Computed values

Formula	Space group	Case	Functional	Remark	Result
Cu3VSe4	P-43m	-	DFT-r2SCAN	-	highest longitudinal-optic (LO) polar mode frequency 353 cm-1
scandium oxysulfide	P63/mmc	Sc(i) center, growth conditions giving the lowest defect formation energy	r2SCAN with HSE06 band edges	further charges may be stable	E_f(q = +1, EF = E_VBM) 2.60 eV; E_f(q = 0, EF = E_VBM) 5.25 eV; E_f(q = -1, EF = E_VBM) 8.20 eV
FeRh2Pd	R-3m	-	DFT-r2SCAN	-	free-carrier plasma energy without interband screening 6.32 eV; lowest bare plasma energy over all polarisations 4.58 eV; energy of the lowest plasmon mode 8.55 eV; localized surface plasmon resonance quality factor −ε1/ε2 at 633 nm 0.72; solar absorptance αs (opaque) 25 %; daylight transmission at 10 nm thickness 16 %
CaYMgIn	F-43m	-	DFT-r2SCAN	-	Y 4d PDOS per atom integrated over occupied states 2.3; band center ε_4d − EF of occupied Y states -1.62 eV; In 5s PDOS per atom integrated over occupied states 1.4; band center ε_5s − EF of occupied In states -5.75 eV; In 5p PDOS per atom integrated over occupied states 3.2; band center ε_5p − EF of occupied In states -1.83 eV